Calculated properties

At the r²SCAN level, Cs2K2NaReO6 (C2/m) shows a principal EFG component Vzz at the Re site of -11.4 ×10²¹ V/m², an EFG asymmetry parameter η at the Re site of 0.56, a Re quadrupolar coupling magnitude of 537 MHz and a highest NQR transition frequency for Re of 153 MHz.
According to r2SCAN+rVV10, Ag4SbSe4 (C2/m) has a principal EFG component Vzz at the Sb site of 3.67 ×10²¹ V/m², an EFG asymmetry parameter η at the Sb site of 0.89, a Sb quadrupolar coupling magnitude of 48.1 MHz and a highest NQR transition frequency for Sb of 13.0 MHz.
At the r²SCAN level, SrLa3Pt (P21/m) shows a principal EFG component Vzz at the Sr site of -4.28 ×10²¹ V/m², an EFG asymmetry parameter η at the Sr site of 0.30, a Sr quadrupolar coupling magnitude of 31.6 MHz and a highest NQR transition frequency for Sr of 5.23 MHz.
According to r²SCAN, NbMo3Ga2C2 (P3m1) has a principal EFG component Vzz at the Nb site of 4.23 ×10²¹ V/m², an EFG asymmetry parameter η at the Nb site of 0.00, a Nb quadrupolar coupling magnitude of 32.8 MHz and a highest NQR transition frequency for Nb of 5.46 MHz.
At the r2SCAN+U level, Fe2Sc2O7 (Fd-3m) shows a principal EFG component Vzz at the Fe site of 4.45 ×10²¹ V/m², an EFG asymmetry parameter η at the Fe site of 0.00, a principal EFG component Vzz at the Sc site of -4.57 ×10²¹ V/m², an EFG asymmetry parameter η at the Sc site of 0.00, a Sc quadrupolar coupling magnitude of 24.3 MHz and a highest NQR transition frequency for Sc of 5.21 MHz.
At the r2SCAN+U level, orthorhombic gadolinium chromite shows a principal EFG component Vzz at the Gd site of -13.7 ×10²¹ V/m², an EFG asymmetry parameter η at the Gd site of 0.01, a Gd quadrupolar coupling magnitude of 422 MHz, a highest NQR transition frequency for Gd of 211 MHz, a principal EFG component Vzz at the Cr site of 0.66 ×10²¹ V/m² and an EFG asymmetry parameter η at the Cr site of 0.91.
According to r²SCAN, Hf2ZrCoCu2Al3 (Amm2) has a principal EFG component Vzz at the Hf site of -13.2 ×10²¹ V/m², an EFG asymmetry parameter η at the Hf site of 0.19, a Hf quadrupolar coupling magnitude of 1075 MHz, a highest NQR transition frequency for Hf of 230 MHz, a principal EFG component Vzz at the Zr site of -5.29 ×10²¹ V/m² and an EFG asymmetry parameter η at the Zr site of 0.44.
According to r²SCAN, BaAgCr2O8 (P-1) has a principal EFG component Vzz at the Ag site of -11.9 ×10²¹ V/m² and an EFG asymmetry parameter η at the Ag site of 0.16.
According to r²SCAN, PdV4S8 (I-4m2) has a principal EFG component Vzz at the V site of 0.79 ×10²¹ V/m², an EFG asymmetry parameter η at the V site of 0.68, a V quadrupolar coupling magnitude of 0.998 MHz and a highest NQR transition frequency for V of 0.203 MHz.
At the r2SCAN+U level, TlGa2NpBr6 (P21/c) shows a principal EFG component Vzz at the Tl site of 4.70 ×10²¹ V/m², an EFG asymmetry parameter η at the Tl site of 0.74, a principal EFG component Vzz at the Ga site of 2.39 ×10²¹ V/m², an EFG asymmetry parameter η at the Ga site of 0.58, a Ga quadrupolar coupling magnitude of 9.87 MHz and a highest NQR transition frequency for Ga of 5.21 MHz.
At the r²SCAN level, SrLa2TeO7 (P21/c) shows a principal EFG component Vzz at the Sr site of 6.80 ×10²¹ V/m², an EFG asymmetry parameter η at the Sr site of 0.93, a Sr quadrupolar coupling magnitude of 50.1 MHz, a highest NQR transition frequency for Sr of 7.74 MHz, a principal EFG component Vzz at the Te site of -3.72 ×10²¹ V/m² and an EFG asymmetry parameter η at the Te site of 0.40.
According to r²SCAN, K2GeCl4F2 (C2/m) has a principal EFG component Vzz at the F site of 15.4 ×10²¹ V/m² and an EFG asymmetry parameter η at the F site of 0.01.
At the r²SCAN level, La2ScAlO (P4/mmm) shows a principal EFG component Vzz at the La site of 2.58 ×10²¹ V/m², an EFG asymmetry parameter η at the La site of 0.65, a La quadrupolar coupling magnitude of 12.9 MHz, a highest NQR transition frequency for La of 2.63 MHz, a principal EFG component Vzz at the Sc site of -7.16 ×10²¹ V/m² and an EFG asymmetry parameter η at the Sc site of 0.00.
At the r²SCAN level, KBeInF6 (P21/m) shows a principal EFG component Vzz at the K site of 0.68 ×10²¹ V/m², an EFG asymmetry parameter η at the K site of 0.38, a K quadrupolar coupling magnitude of 0.995 MHz, a highest NQR transition frequency for K of 0.509 MHz, a principal EFG component Vzz at the Be site of -0.168 ×10²¹ V/m² and an EFG asymmetry parameter η at the Be site of 0.99.
At the r²SCAN level, Cr6CN2 (P-31m) shows a principal EFG component Vzz at the N site of -0.88 ×10²¹ V/m², an EFG asymmetry parameter η at the N site of 0.68, a N quadrupolar coupling magnitude of 0.437 MHz and a highest NQR transition frequency for N of 0.402 MHz.
According to r²SCAN, Sc2RhPt (P4/mmm) has a principal EFG component Vzz at the Sc site of -0.31 ×10²¹ V/m², an EFG asymmetry parameter η at the Sc site of 0.00, a Sc quadrupolar coupling magnitude of 1.64 MHz, a highest NQR transition frequency for Sc of 0.351 MHz and an EFG asymmetry parameter η at the Rh site of 0.00.
At the r²SCAN level, CaMg4Au2 (P42/mnm) shows a principal EFG component Vzz at the Ca site of 0.55 ×10²¹ V/m², an EFG asymmetry parameter η at the Ca site of 0.06, a Ca quadrupolar coupling magnitude of 0.547 MHz, a highest NQR transition frequency for Ca of 0.117 MHz, a principal EFG component Vzz at the Mg site of 1.20 ×10²¹ V/m² and an EFG asymmetry parameter η at the Mg site of 0.54.
At the r²SCAN level, CaMgTi2O6 (C2/c) shows a principal EFG component Vzz at the Ca site of 3.82 ×10²¹ V/m², an EFG asymmetry parameter η at the Ca site of 0.40, a Ca quadrupolar coupling magnitude of 3.77 MHz, a highest NQR transition frequency for Ca of 0.795 MHz, a principal EFG component Vzz at the Mg site of -2.36 ×10²¹ V/m² and an EFG asymmetry parameter η at the Mg site of 0.05.
At the r2SCAN+U level, SrNi3Ti4O12 (Im-3) shows a principal EFG component Vzz at the Sr site of 0.00 ×10²¹ V/m², a principal EFG component Vzz at the Ni site of 17.3 ×10²¹ V/m², an EFG asymmetry parameter η at the Ni site of 0.07, a Ni quadrupolar coupling magnitude of 67.8 MHz, a highest NQR transition frequency for Ni of 33.9 MHz and a principal EFG component Vzz at the Ti site of 0.10 ×10²¹ V/m².
At the r²SCAN level, Sr2MgCu4Si3 (P-4m2) shows a principal EFG component Vzz at the Sr site of 2.88 ×10²¹ V/m², an EFG asymmetry parameter η at the Sr site of 0.28, a Sr quadrupolar coupling magnitude of 21.3 MHz, a highest NQR transition frequency for Sr of 3.52 MHz, a principal EFG component Vzz at the Mg site of 1.37 ×10²¹ V/m² and an EFG asymmetry parameter η at the Mg site of 0.00.
According to r²SCAN, Sc4SiPTe2 (P2/m) has a principal EFG component Vzz at the Si site of -0.26 ×10²¹ V/m², an EFG asymmetry parameter η at the Si site of 0.77, a principal EFG component Vzz at the P site of -0.09 ×10²¹ V/m² and an EFG asymmetry parameter η at the P site of 0.46.
According to r²SCAN, La2Cu2In3 (C2/m) has a principal EFG component Vzz at the La site of 9.06 ×10²¹ V/m², an EFG asymmetry parameter η at the La site of 0.06, a La quadrupolar coupling magnitude of 45.1 MHz, a highest NQR transition frequency for La of 9.66 MHz, a principal EFG component Vzz at the Cu site of 1.35 ×10²¹ V/m² and an EFG asymmetry parameter η at the Cu site of 0.54.
According to r2SCAN+rVV10, C17H15BrO3S (P-1) has a principal EFG component Vzz at the S site of 1.57 ×10²¹ V/m², an EFG asymmetry parameter η at the S site of 0.37, a S quadrupolar coupling magnitude of 2.64 MHz, a highest NQR transition frequency for S of 1.35 MHz, a principal EFG component Vzz at the Br site of 72.7 ×10²¹ V/m² and an EFG asymmetry parameter η at the Br site of 0.06.
According to r²SCAN, YIr6Si4 (P-6m2) has a principal EFG component Vzz at the Y site of -5.61 ×10²¹ V/m² and an EFG asymmetry parameter η at the Y site of 0.00.